{"compound": "potassium gallium protactinium chloride KGaPaCl6", "space_group": "P-31c", "method": "r2SCAN+rVV10", "formation energy [eV/atom]": -1.96}